Crystal & Space group & Method & Result \\
\hline
Gd$_3$As$_5$O$_{12}$ & I$\bar{4}$3m & DFT (r2SCAN) & volume of the conventional unit cell 1198 Å³; number of formula units Z 4; volume per atom 14.97 Å³ \\
ZnPtSr$_2$ & R3m & hybrid DFT (HSE06) & unit cell volume (hexagonal axes, Z = 3) 403.8 Å³; volume per atom 33.65 Å³ \\
Cs2MgSn3Se8 & P212121 & DFT-LDA & unit cell volume (56 atoms) 1713 Å³ \\
MoFeMn$_8$Ti$_{10}$ & I4/mmm & MACE-MPA-0 (machine-learned potential) & cell volume V 538.4 Å³; number of formula units Z 2 \\
vysotskite (PdS) & P4$_2$/m & DFT (PBE) & volume of the conventional unit cell (16 atoms) 282.7 Å³ \\
NbPtGa & P63/mmc & DFT (r2SCAN) & unit cell volume (Z = 2) 94.68 Å³ \\
LiBaInSb2 & I-4m2 & DFT-LDA & volume of the conventional unit cell (Z = 2) 279.7 Å³; volume per atom 27.97 Å³ \\
Ti3NiZn2 & P4/mmm & DFT (r2SCAN) & volume of the conventional unit cell 88.74 Å³; number of formula units Z 1 \\
MoSTe & R3m & r2SCAN+rVV10 & conventional cell volume (hexagonal axes, 9 atoms) 191.9 Å³ \\
NbSi4C3Ge2 & P3m1 & DFT (PBEsol) & unit cell volume (10 atoms) 137.1 Å³ \\
Pd$_2$TiLa & P4/mmm & r2SCAN+SOC & unit-cell volume 78.17 Å³; number of atoms in the cell 4 \\
Ga$_2$Co$_6$Se$_7$S$_2$ & Cm & DFT (r2SCAN) & unit-cell volume 726.2 Å³; number of atoms in the cell 34; volume per atom 21.36 Å³ \\
Zn4SnGeSi2N8 & P1 & DFT (PBE) & unit cell volume 186.4 Å³; number of formula units Z 1 \\
WTi & P2$_1$/m & DFT (PBEsol) & unit cell volume (4 atoms) 62.95 Å³; volume per atom 15.74 Å³ \\
Al$_3$ZnKGe & Cmcm & DFT (PBE) & cell volume 570.5 Å³; number of atoms in the cell 24 \\
Ga$_2$MgSe$_4$ & P2/m & rev-vdW-DF2 & unit cell volume (Z = 1) 173.0 Å³ \\
HgCdSe$_2$ & P$\bar{4}$m2 & PET-MAD-S 1.6 (machine-learned potential) & unit-cell volume 117.3 Å³; number of formula units Z 1; volume per atom 29.32 Å³ \\
In$_2$MgTe$_4$ & P$\bar{4}$2m & PBEsol+D3(BJ) & conventional cell volume 231.9 Å³; number of atoms in the cell 7 \\
PtCo$_4$Ir$_2$GeSi$_4$ & I4mm & MACE-MPA-0 (machine-learned potential) & unit cell volume (Z = 2) 291.4 Å³ \\
rocksalt SnAs & Fm$\bar{3}$m & DFT (r2SCAN) & unit cell volume (8 atoms) 189.7 Å³ \\
rocksalt BaO & Fm$\bar{3}$m & r2SCAN+rVV10 & unit cell volume 168.0 Å³; number of atoms in the cell 8 \\
K3V5O14 & P31m & DFT (r2SCAN) & cell volume 327.6 Å³; number of atoms in the cell 22 \\
chalcopyrite InCuSe$_2$ & - & r2SCAN+rVV10 & cell volume 387.2 Å³; number of formula units Z 4 \\
Ca$_4$LaO$_{10}$B$_3$ & Cm & r2SCAN0 & conventional cell volume 460.4 Å³; number of formula units Z 2 \\
RuY$_4$Se$_3$ & Cmmm & DFT (PBEsol) & cell volume 375.1 Å³; number of atoms in the cell 16 \\
LaRhCd & P-62m & DFT (r2SCAN) & volume of the unit cell (9 atoms) 206.2 Å³ \\
RuPtW & P4/nmm & PET-OMat-S (machine-learned potential) & unit cell volume 91.15 Å³; number of atoms in the cell 6 \\
VTiN$_2$ & Pmm2 & DFT (PBEsol) & unit cell volume (4 atoms) 35.76 Å³ \\
Tb5P2S3 & Immm & DFT (r2SCAN) & cell volume V 439.8 Å³; number of atoms in the cell 20 \\
Mo$_4$Ag$_{12}$O$_{17}$ & R$\bar{3}$m & r2SCAN+U & unit-cell volume (hexagonal axes) 1478 Å³; number of atoms in the cell 99 \\
NbAu4 & I4/m & r2SCAN+SOC & volume of the conventional unit cell (10 atoms) 172.7 Å³; volume per atom 17.27 Å³ \\
Sc$_3$Sr$_3$Sb$_4$ & C2/m & DFT (r2SCAN) & conventional cell volume (Z = 2) 622.0 Å³ \\